Simulation summary

## Cl₆In₃KNa₂ (C2/m)
HSE06 hybrid DFT results
theoretical least direct gap: 3.50 eV
theoretical band gap with spin-orbit coupling: 3.37 eV